First-principles data

optB86b-vdW run on TaMoTe4 (space group Pmn21, no. 31) finished: density = 8.44 g/cc, formation energy with respect to competing phases = 4 meV/atom, density of states at the Fermi energy = 0.40 per eV per atom
r²SCAN + spin-orbit coupling run on Pb2Bi2Se5 (space group P-3m1), electrons (remark: The undoped crystal's own electrons and holes change the coefficient by 10 μV/K or more up to 10¹⁹ per cm³ at 600 K and up to 10¹⁹ at 900 K, and the second set's often at heavier doping and lower temperature too. Those values, of which some even have their sign reversed, hang on the gap, and on giving electrons and holes the same relaxation time. r2SCAN usually makes a gap too narrow. HSE06 gives these bands a gap of 0.30 eV) finished: absolute Seebeck coefficient S(T = 900 K) at doping level N = 1e+20 cm⁻³ = -126 uV/K
r²SCAN run on Sr8Ag2Si (space group Cm, no. 8) finished: ΔE_hull = 103 meV/atom, cohesive energy = 2.38 eV per atom, density = 3.40 g/cc
r²SCAN run on Sr2MgPtO6 (space group Fm-3m, no. 225) finished: Fermi-level DOS projected onto Sr 4d orbitals (per eV per Sr atom) = 0.063, Fermi-level DOS projected onto Pt 5d orbitals (per eV per Pt atom) = 1.03, Fermi-level DOS projected onto O 2p orbitals (per eV per O atom) = 0.33
Boltzmann equation in r²SCAN+rVV10, with S's mass set to 79 run on MgZnTeS (space group R3m, no. 160), temperature: 300, mass of: S, mass: 79.0 finished: Tr(κph)/3 at T = 300 K from the phonon Boltzmann equation at the r2SCAN level, with one atomic species assigned a different mass = 15.89 W/m·K, lattice thermal conductivity along the most conductive direction at 300 K (BTE, r2SCAN, atomic mass of one element changed) = 17.49 W/m·K, minimum over directions of the lattice thermal conductivity κl at 300 K from r2SCAN Boltzmann transport with mass substitution on one element = 12.68 W/m·K, ratio of maximum to minimum directional lattice thermal conductivity at 300 K from the Boltzmann transport equation with r2SCAN and an altered atomic mass for one element = 1.38, r2SCAN BTE isotope-pure κph at T = 300 K, averaged over directions, with one element assigned a different mass = 16.56 W/m·K, average phonon linewidth-to-frequency ratio at 300 K from the r2SCAN Boltzmann transport equation with the mass of one element modified = 0.87 %
r²SCAN run on Hf6NiGa2 (space group P-62m, no. 189) finished: small-sphere absorption in water over the 400–700 nm range = 14 μm²/μm³, small-sphere absorption in water over the 700–1350 nm range = 6.1 μm²/μm³
r²SCAN run on KZn4As2P (space group P4/mmm, no. 123) finished: electron effective mass m* = 0.25 m₀
r²SCAN run on Ba2Mn2OSe2F2 (space group I4/mmm), (101) surface, ending in Ba over F, from the bulk band edges finished: conduction band minimum below the vacuum level = 1.1 eV
r²SCAN shifted to the HSE06 gap run on TlVPS5 (space group C2/m) finished: computed blueshift of the absorption onset from the bandgap = 0.11 eV, E_onset (direct absorption, α = 10/μm) = 2.53 eV, direct absorption coefficient at 589 nm = 2.2 per μm, ideal solar cell efficiency for a 0.5 μm thick absorber with direct absorption only = 28.5 %
r²SCAN run on Ru3Ir (space group Pmm2, no. 25) finished: (ρλ)_max (worst transport axis) = 5.93 ×10⁻¹⁶ Ω m²
r²SCAN run on Sr2SnSi (space group Amm2, no. 38) finished: bulk modulus K = 41 GPa
r²SCAN+rVV10 run on Rb2Pt3S4 (space group Fmmm) finished: elastic stiffness constant C44 = 16.2 GPa, elastic stiffness constant C55 = 6.2 GPa, elastic stiffness constant C66 = 10.5 GPa
r²SCAN+rVV10 run on 1T-titanium(IV) telluride finished: density = 6.11 g/cc, cohesive energy = 4.11 eV per atom, density of states at the Fermi energy = 0.42 per eV per atom; vs observed: density 6.26 g/cm³ (CdI2 type, X-ray diffraction), cohesive energy 3.84 eV per atom (heats of formation)
r²SCAN run on BiPdSe (space group P213, no. 198) finished: real permittivity ε′ at 633 nm = 2.8, Im(ε) at 633 nm = 20
r²SCAN+rVV10 run on C13H15FO2 (space group P-1, no. 2) finished: n-type DOS effective mass = 7.4 m₀, Nc at 300 K = 5.1e+20 cm^-3, energy distance from the lowest conduction band to the next = 0.04 eV, effective mass of a hole (m*h) = 24 m₀, effective hole mass for density of states calculations = 19 m₀, effective DOS Nv (T = 300 K) = 2e+21 cm^-3
r²SCAN run on CaPt2Zn3 (space group P6/mmm) finished: real permittivity ε′ at 633 nm = -12, Im(ε) at 633 nm = 11
r²SCAN run on Li2BaPu2O7 (space group I4/mmm) finished: volume per atom = 14 Å³/atom
r²SCAN run on YI2 (space group R3m, no. 160) finished: density = 5.01 g/cc, cohesive energy = 3.69 eV per atom
r²SCAN run on BaAcNpN4 (space group I4mm, no. 107) finished: ab-plane hole mass = 2.0 m₀, mh* along c = 2.3 m₀
r²SCAN+rVV10 run on C4H14Li2O12P4 (space group C2/c, no. 15) finished: H–O nearest-neighbor distance = 0.98 angstrom, H–C nearest-neighbor distance = 1.09 angstrom, P–O nearest-neighbor distance = 1.50 angstrom, Li–O nearest-neighbor distance = 1.85 angstrom
r²SCAN run on AuSn2 (space group Pnnm, no. 58), 119Sn Mössbauer spectroscopy finished: δ(Sn) relative to CaSnO3 or SnO2 = 2.33 mm/s, electric quadrupole splitting at the tin nucleus = -0.83 mm/s, principal component of the electric field gradient at the tin site = 9.06 ×10²¹ V/m², electric field gradient asymmetry η at the tin nucleus = 0.81
r²SCAN run on Mg5NbRh6 (space group Cmmm, no. 65) finished: ΔEf = -0.6 eV per atom
r²SCAN run on HfTiNbRh (space group P4mm) finished: real permittivity ε′ at 633 nm = -7.1, Im(ε) at 633 nm = 20
r²SCAN run on TiCrAg (space group P4/nmm, no. 129) finished: maximum sphere-projected spin moment = 2.27 μB